Simulation summary

[DFT-r2SCAN] γ-titanium monohydride [P4_2/mmc, tetragonal]: wavelength (dip in reflectance) = 560 nm, reflectance (dip in reflectance) = 46 %
[r2SCAN+rVV10 with HSE06 band edges] SrS (100)/AgGaS2 (101) heterointerface: valence offset (film less substrate) = -0.28 eV, conduction offset (film less substrate) = 0.87 eV
[r2SCAN+rVV10] C22H22CoN4O6 [P-1, triclinic]: mean Bader basin volume (N) = 14.0 Å³, mean Bader basin volume (H) = 5.6 Å³, mean Bader basin volume (Co) = 9.3 Å³, mean Bader basin volume (C) = 9.8 Å³, mean Bader basin volume (O) = 16.4 Å³
[DFT-r2SCAN] Cs2Zn3SiP4 [C222, orthorhombic]: distance to the next valence band = 0.01 eV
[DFT (LDA)] LiLuNiSn [F-43m, cubic], (001)-plane biaxial strain: +2%: energy relative to the unstrained cell = 7.554 meV/atom, mean in-plane stress, positive in tension = 3.755 GPa
[DFT-r2SCAN] Ag5AuF4 [Cm, monoclinic] (remark: signs depend on the cell's orientation): electrons' part of the Pockels coefficient (r31) = -0.72 pm/V, electrons' part of the Pockels coefficient (r11) = -0.82 pm/V, electrons' part of the Pockels coefficient (r53) = -0.88 pm/V, electrons' part of the Pockels coefficient (r21) = 0.38 pm/V, electrons' part of the Pockels coefficient (r23) = -0.31 pm/V, electrons' part of the Pockels coefficient (r33) = -0.57 pm/V
[r2SCAN+rVV10] SrAlSiN3 [Cc, monoclinic]: formation energy = -1.53 eV/atom
[DFT-r2SCAN] Ni3In2S2 [R-3m]: plasma energy = 3.2 eV, root mean square Fermi speed = 0.40 ×10⁶ m/s, states of both spins at Fermi level = 0.40 per eV per atom, electron phonon coupling lambda = 0.25, transport electron phonon coupling = 0.25, phonon energy below which half of the transport coupling lies = 16 meV
[DFT-r2SCAN] Ca2YIn3 [P4/mmm]: states at the Fermi level = 0.39 per eV per atom
[vdW-DF-cx] NaCa2Ga4 [Immm], -0.75% biaxial strain in the (100) plane: density of states within about 0.2 eV of the Fermi level = 0.450 states/eV per atom
[DFT-r2SCAN] SrPdIn2Sn [I4mm, tetragonal]: field gradient Vzz (Sr) = 3.95 ×10²¹ V/m², field gradient's asymmetry (Sr) = 0.00, quadrupole coupling size (Sr) = 29.1 MHz, highest NQR line (Sr) = 4.86 MHz, field gradient Vzz (Pd) = -3.54 ×10²¹ V/m², field gradient's asymmetry (Pd) = 0.00
[DFT-r2SCAN] Zn7Al [P-6m2, hexagonal]: permittivity at 633 nm (ε1) = -35, permittivity at 633 nm (ε2) = 62